At the HSE06 with spin–orbit coupling level, p-type conduction in HgGeSe (C2/m) shows a largest ratio of power factor to scattering time at 300 K of 0.52 ×10¹⁰ W/(m K² s), a largest ratio of power factor to scattering time at 600 K of 1.6 ×10¹⁰ W/(m K² s) and a largest ratio of power factor to scattering time at 900 K of 3.2 ×10¹⁰ W/(m K² s).
At the HSE06 with spin–orbit coupling level, negative charge carriers (e⁻) in Y3In3HfSe8 (R-3m) shows a largest ratio of power factor to scattering time at 300 K of 6.1 ×10¹⁰ W/(m K² s), a largest ratio of power factor to scattering time at 600 K of 13 ×10¹⁰ W/(m K² s) and a largest ratio of power factor to scattering time at 900 K of 19 ×10¹⁰ W/(m K² s).
At the r2SCAN with spin–orbit coupling level, negative charge carriers (e⁻) in bismuth indate (BiInO3) (Pnma) shows a maximum PF/τ at 300 K with a Seebeck coefficient of at least 100 μV/K in magnitude of 10 ×10¹⁰ W/(m K² s).
At the r2SCAN with spin–orbit coupling level, electrons in K3(CO3)F (R-3c) shows a largest ratio of power factor to scattering time at 300 K of 3.2 ×10¹⁰ W/(m K² s), a largest ratio of power factor to scattering time at 600 K of 8.9 ×10¹⁰ W/(m K² s) and a largest ratio of power factor to scattering time at 900 K of 16 ×10¹⁰ W/(m K² s).
According to HSE06 with spin–orbit coupling, p-type conduction in Ba3Ga2HfO8 (P-3m1) has a largest ratio of power factor to scattering time at 300 K of 9.4 ×10¹⁰ W/(m K² s), a largest ratio of power factor to scattering time at 600 K of 10 ×10¹⁰ W/(m K² s) and a largest ratio of power factor to scattering time at 900 K of 11 ×10¹⁰ W/(m K² s).
According to HSE06 with spin–orbit coupling, negative charge carriers (e⁻) in 1T-titanium disulfide has a largest ratio of power factor to scattering time at 300 K of 18 ×10¹⁰ W/(m K² s), a largest ratio of power factor to scattering time at 600 K of 60 ×10¹⁰ W/(m K² s) and a largest ratio of power factor to scattering time at 900 K of 100 ×10¹⁰ W/(m K² s).
According to r2SCAN with spin–orbit coupling, negative charge carriers (e⁻) in ordered Mg0.125Cd0.875O (P3m1) (remark: The undoped crystal's own electrons and holes change the coefficient by 10 μV/K or more up to 10¹⁸ per cm³ at 600 K and up to 10¹⁹ at 900 K, and the second set's often at heavier doping and lower temperature too. Those values hang on the gap, and on giving electrons and holes the same relaxation time. r2SCAN usually makes a gap too narrow. HSE06 gives these bands a gap of 1.45 eV) has a largest ratio of power factor to scattering time at 300 K of 1.4 ×10¹⁰ W/(m K² s), a largest ratio of power factor to scattering time at 600 K of 3.9 ×10¹⁰ W/(m K² s) and a largest ratio of power factor to scattering time at 900 K of 7.1 ×10¹⁰ W/(m K² s).
According to r2SCAN with spin–orbit coupling, p-type conduction in La4Ti3O12 (R-3) has a largest ratio of power factor to scattering time at 300 K of 19 ×10¹⁰ W/(m K² s), a largest ratio of power factor to scattering time at 600 K of 24 ×10¹⁰ W/(m K² s) and a largest ratio of power factor to scattering time at 900 K of 25 ×10¹⁰ W/(m K² s).
At the HSE06 with spin–orbit coupling level, negative charge carriers (e⁻) in tetragonal barium titanate (P4mm) shows a largest ratio of power factor to scattering time at 300 K of 9.3 ×10¹⁰ W/(m K² s), a largest ratio of power factor to scattering time at 600 K of 23 ×10¹⁰ W/(m K² s) and a largest ratio of power factor to scattering time at 900 K of 37 ×10¹⁰ W/(m K² s).
According to HSE06 with spin–orbit coupling, p-type conduction in KSbO2 (C2/c) has a largest ratio of power factor to scattering time at 300 K of 15 ×10¹⁰ W/(m K² s), a largest ratio of power factor to scattering time at 600 K of 30 ×10¹⁰ W/(m K² s) and a largest ratio of power factor to scattering time at 900 K of 40 ×10¹⁰ W/(m K² s).
According to HSE06 with spin–orbit coupling, negative charge carriers (e⁻) in La6MgGe2S14 (P3) has a largest ratio of power factor to scattering time at 300 K of 7.1 ×10¹⁰ W/(m K² s), a largest ratio of power factor to scattering time at 600 K of 14 ×10¹⁰ W/(m K² s) and a largest ratio of power factor to scattering time at 900 K of 18 ×10¹⁰ W/(m K² s).
According to r2SCAN with spin–orbit coupling, negative charge carriers (e⁻) in RbPt2S3 (R-3m) has a largest ratio of power factor to scattering time at 300 K of 12 ×10¹⁰ W/(m K² s), a largest ratio of power factor to scattering time at 600 K of 30 ×10¹⁰ W/(m K² s) and a largest ratio of power factor to scattering time at 900 K of 42 ×10¹⁰ W/(m K² s).
At the HSE06 with spin–orbit coupling level, holes in SrZnHf2N4 (Cmcm) shows a largest ratio of power factor to scattering time at 300 K of 15 ×10¹⁰ W/(m K² s), a largest ratio of power factor to scattering time at 600 K of 32 ×10¹⁰ W/(m K² s) and a largest ratio of power factor to scattering time at 900 K of 46 ×10¹⁰ W/(m K² s).
According to HSE06 with spin–orbit coupling, negative charge carriers (e⁻) in Ge3Sb2O9 (P6_3/m) has a largest ratio of power factor to scattering time at 300 K of 10 ×10¹⁰ W/(m K² s), a largest ratio of power factor to scattering time at 600 K of 21 ×10¹⁰ W/(m K² s) and a largest ratio of power factor to scattering time at 900 K of 29 ×10¹⁰ W/(m K² s).
At the HSE06 with spin–orbit coupling level, negative charge carriers (e⁻) in Cu2CdGeTe2S2 (Fmm2) shows a largest ratio of power factor to scattering time at 300 K of 3.5 ×10¹⁰ W/(m K² s), a largest ratio of power factor to scattering time at 600 K of 9.6 ×10¹⁰ W/(m K² s) and a largest ratio of power factor to scattering time at 900 K of 18 ×10¹⁰ W/(m K² s).
At the r2SCAN with spin–orbit coupling level, p-type conduction in Cu6TaVS8 (P-4m2) (remark: The undoped crystal's own electrons and holes change the coefficient by 10 μV/K or more up to 10¹⁸ per cm³ at 900 K, and the second set's often at heavier doping and lower temperature too. Those values hang on the gap, and on giving electrons and holes the same relaxation time. r2SCAN usually makes a gap too narrow. HSE06 gives these bands a gap of 2.14 eV) shows a largest ratio of power factor to scattering time at 300 K of 15 ×10¹⁰ W/(m K² s), a largest ratio of power factor to scattering time at 600 K of 35 ×10¹⁰ W/(m K² s) and a largest ratio of power factor to scattering time at 900 K of 44 ×10¹⁰ W/(m K² s).
According to r2SCAN with spin–orbit coupling, negative charge carriers (e⁻) in HoMgIn (P-62m) (remark: The undoped crystal's own electrons and holes change the coefficient by 10 μV/K or more up to 10²¹ per cm³ at 300 K, up to 10²¹ at 600 K and up to 10²¹ at 900 K, and the second set's often at heavier doping and lower temperature too. Those values hang on the overlap, and on giving electrons and holes the same relaxation time. r2SCAN can close a real gap. In the DFT code and without spin-orbit coupling, HSE06 gives these bands no gap) has a largest ratio of power factor to scattering time at 300 K of 2.1 ×10¹⁰ W/(m K² s), a largest ratio of power factor to scattering time at 600 K of 8.0 ×10¹⁰ W/(m K² s) and a largest ratio of power factor to scattering time at 900 K of 14 ×10¹⁰ W/(m K² s).
At the r2SCAN with spin–orbit coupling level, p-type conduction in magnesium orthogermanate (Mg2GeO4) (Pnma) shows a largest ratio of power factor to scattering time at 300 K of 13 ×10¹⁰ W/(m K² s), a largest ratio of power factor to scattering time at 600 K of 23 ×10¹⁰ W/(m K² s) and a largest ratio of power factor to scattering time at 900 K of 26 ×10¹⁰ W/(m K² s).
According to HSE06 with spin–orbit coupling, p-type conduction in Y4N2Te2Se (C2/m) has a largest ratio of power factor to scattering time at 300 K of 11 ×10¹⁰ W/(m K² s), a largest ratio of power factor to scattering time at 600 K of 26 ×10¹⁰ W/(m K² s) and a largest ratio of power factor to scattering time at 900 K of 38 ×10¹⁰ W/(m K² s).
At the HSE06 with spin–orbit coupling level, negative charge carriers (e⁻) in magnesite (magnesium carbonate) (R-3c) shows a largest ratio of power factor to scattering time at 300 K of 8.2 ×10¹⁰ W/(m K² s), a largest ratio of power factor to scattering time at 600 K of 21 ×10¹⁰ W/(m K² s) and a largest ratio of power factor to scattering time at 900 K of 33 ×10¹⁰ W/(m K² s).
According to r2SCAN with spin–orbit coupling, holes in AgAlGeSe4 (I-4) has a largest ratio of power factor to scattering time at 300 K of 30 ×10¹⁰ W/(m K² s), a largest ratio of power factor to scattering time at 600 K of 43 ×10¹⁰ W/(m K² s) and a largest ratio of power factor to scattering time at 900 K of 45 ×10¹⁰ W/(m K² s).
According to HSE06 with spin–orbit coupling, p-type conduction in Hg3BeTe4 (P-43m) has a maximum PF/τ at 900 K with a Seebeck coefficient of at least 100 μV/K in magnitude of 34 ×10¹⁰ W/(m K² s).
At the r2SCAN with spin–orbit coupling level, holes in CdC6O4Cl2·3H2O (C2/c) (remark: The undoped crystal's own electrons and holes change the coefficient by 10 μV/K or more up to 10¹⁸ per cm³ at 900 K, and the second set's often at heavier doping and lower temperature too. Those values hang on the gap, and on giving electrons and holes the same relaxation time. r2SCAN usually makes a gap too narrow. HSE06 gives these bands a gap of 2.11 eV; The holes are so heavy that they may hop rather than move in bands, which the calculation assumes) shows a largest ratio of power factor to scattering time at 300 K of 7.2 ×10¹⁰ W/(m K² s), a largest ratio of power factor to scattering time at 600 K of 11 ×10¹⁰ W/(m K² s) and a largest ratio of power factor to scattering time at 900 K of 11 ×10¹⁰ W/(m K² s).
According to r2SCAN with spin–orbit coupling, p-type conduction in BOS (P1) (remark: The undoped crystal's own electrons and holes change the coefficient by 10 μV/K or more up to 10¹⁸ per cm³ at 900 K, and the second set's often at heavier doping and lower temperature too. Those values hang on the gap, and on giving electrons and holes the same relaxation time. r2SCAN usually makes a gap too narrow. HSE06 gives these bands a gap of 2.17 eV) has a largest ratio of power factor to scattering time at 300 K of 4.5 ×10¹⁰ W/(m K² s), a largest ratio of power factor to scattering time at 600 K of 13 ×10¹⁰ W/(m K² s) and a largest ratio of power factor to scattering time at 900 K of 23 ×10¹⁰ W/(m K² s).